Computed values

formula & symmetry & system & functional & remark & result & lab value \\
\hline
rock-salt rubidium iodide & - & - & r2SCAN and r2SCAN+rVV10 & - & electronic permittivity 2.70; ionic permittivity 1.86; refractive index 1.64; birefringence 0.000; reflectance below the gap 0.059; electronic polarisability 8.41 Å³ per formula unit & electronic permittivity = 2.7 (rock salt), refractive index = 1.65 (rocksalt, single crystal) \\
NaInPH & P6_3mc, hexagonal & - & r2SCAN & - & volume 20.0 Å³/atom & - \\
Sc4FeCo & P4/mmm, tetragonal & - & r2SCAN & - & width of hyperbolic range 0.00 eV; mean interband ε2 from 800 to 2500 nm 24 & - \\
Nb4Mn3Ru & Pmmm, orthorhombic & - & r2SCAN & - & elastic constant (C44) 146 GPa; elastic constant (C55) 82.4 GPa; elastic constant (C66) 79.7 GPa & - \\
amorphous Y2O3 & - & interstitial Na & HSE06 & this method failed its lab check; a learned potential made the glass; the carrier often lies away from the defect & standard deviation over sites of the transition level above valence band (+1/0) 0.14 eV & - \\
Sc2InS & R-3m, rhombohedral & - & r2SCAN & - & energy of formation -1.32 eV/atom & - \\
TlBi2ScO6 & R3, rhombohedral & - & r2SCAN & - & electrons per atom (filled shells, Tl 6s) 0.8; band centre from the valence band top (filled shells, Tl 6s) -5.73 eV; electrons per atom (filled shells, Tl 6p) 0.7; band centre from the valence band top (filled shells, Tl 6p) -3.37 eV; electrons per atom (filled shells, Bi 6s) 1.7; band centre from the valence band top (filled shells, Bi 6s) -8.04 eV & - \\
Ra3Nb2VO9 & P-3m1, trigonal & - & HSE06 & - & sizes of the largest moments within atomic spheres (V) 2.16 μB & - \\
CuCdNp2O8 & Cmmm & - & r2SCAN & - & net moment 0.00 μB/atom & - \\
Ti3IrRh2 & P4/mmm, tetragonal & - & r2SCAN & - & lattice constant a 2.936 Å; lattice constant c 10.27 Å; density 10.15 g/cm³; mean distance to the nearest neighbour 2.680 Å & - \\
YIn2PuSe4 & P2/m, monoclinic & - & r2SCAN+rVV10 & - & electron mass (along b) 8.5 m_e; electron mass (along c) 40 m_e & - \\
KLaSi(CN2)4 & P2_12_12, orthorhombic & - & r2SCAN & signs depend on the cell's orientation & piezoelectric stress coefficient (e14) 0.00 C/m²; piezoelectric stress coefficient (e25) 0.01 C/m²; piezoelectric stress coefficient (e36) -0.12 C/m² & - \\
strontium zirconate & Pnma, orthorhombic & - & r2SCAN & - & hole mass (along c) 3.6 m_e; hole mass (along b) 4.2 m_e; hole mass (along a) 4.8 m_e & - \\
LaHg2 & P6/mmm & - & r2SCAN & - & states at Fermi level with spin-orbit coupling 0.67 per eV per atom & - \\
Ba2Hf7O16 & R-3, rhombohedral & - & HSE06 & - & electronic permittivity 4.11; lowest optical vibration at Γ 88 cm⁻¹; highest vibration at Γ, with the longitudinal shift 778 cm⁻¹ & - \\
HfRhGa & P-62m, hexagonal & Al as a dilute alloying solute & r2SCAN & it replaces Ga; with a chemical potential of -0.73 eV for the replaced atom & heat of solution from its element -0.82 eV & - \\
WMoS4 & P-6m2 & -3% uniaxial strain along [11-20] & PET-OMAD-S+D3(BJ) (machine-learned potential) & - & lowest optical phonon at the zone centre (negative if imaginary) 33.05 cm⁻¹ & - \\
W(110) on SrF2(110) (fluorite structure) & - & - & r2SCAN+rVV10 & - & spacing 2.20 Å & - \\
Ti4Au3Al2 & C2/m & - & r2SCAN & - & elastic constant (C44) 37.2 GPa; elastic constant (C55) 81.7 GPa; elastic constant (C66) 91.1 GPa; elastic constant (C15) -12.2 GPa; elastic constant (C25) -7.7 GPa; elastic constant (C35) -23.4 GPa & - \\
lithium orthoantimonate & P2/c, monoclinic & C_O center, site 4g at 0.28 0.4 0.51, in the growth that favours it most & r2SCAN with HSE06 band edges & further charges may be stable & formation energy with Fermi level at valence band top (charge -2) 12.86 eV & - \\
PbFe3O(PO4)3 & P2_1/m, monoclinic & - & r2SCAN+U & - & mean electron mass 4.50 m_e & - \\
TlGdAgTe3 & Cmcm, orthorhombic & - & r2SCAN+rVV10 & - & electrons per atom (filled shells, Tl 6s) 1.9; band centre from the Fermi level (filled shells, Tl 6s) -4.65 eV; electrons per atom (filled shells, Tl 6p) 1.1; electrons per atom (filled shells, Ag 4d) 9.8; band centre from the Fermi level (filled shells, Ag 4d) -4.25 eV; electrons per atom (filled shells, Gd 5d) 2.0 & - \\
PaRuGe & Pnma, orthorhombic & - & r2SCAN & - & bulk modulus 149 GPa & - \\
MgZn2SeTe2 & Imm2, orthorhombic & +4.5% shear strain between [100] and [010] & r2SCAN+D3(BJ)-ATM+SOC & - & energy relative to the unstrained cell 2.289 meV/atom; shear stress 0.590 GPa & - \\
I-42d AgAlSe2(101)/F-43m GaP(100) & - & - & r2SCAN+rVV10 with HSE06 band edges & - & valence offset (film less substrate) -0.384 eV; conduction offset (film less substrate) -0.285 eV & - \\
orthorhombic vanadium pentoxide & Pmmn, orthorhombic & Fe_V center, 1 in 8 & TM & doubtful: it includes the strain energy of another functional's geometry & substitution energy 5.20 eV & - \\
Li3AuI4 & Pmn21 & - & r2SCAN+rVV10 & - & energy above hull 66 meV/atom; cohesive energy 2.78 eV/atom; density 4.70 g/cm³; formation energy with spin-orbit coupling -0.948 eV/atom & - \\
C18H24N6O6S2 & P-1, triclinic & - & r2SCAN+rVV10 & - & elastic constant (C45) 0.8 GPa; elastic constant (C46) -0.1 GPa; elastic constant (C56) -0.1 GPa & - \\
barium hydride & Fm-3m, cubic & - & HSEsol & - & net moment 0.00 μB/atom & - \\
KAsOF4 & P21/c & - & r2SCAN & - & distance to the next valence band 0.00 eV & - \\
ordered Hf0.25Ti0.75 & P6/mmm, hexagonal & - & r2SCAN & - & largest atomic moment 0.73 μB; magnetisation 0.00 T; size of the spin polarisation at Fermi level 0.00 %; lead of parallel spins over the best other order -13.5 meV per magnetic atom & - \\
HfIrCu4 & F-43m, cubic & - & r2SCAN & - & plasma frequency 3.54 eV; rms Fermi velocity 2.72 ×10⁵ m/s; resistivity times mean free path 11.4 ×10⁻¹⁶ Ω m² & - \\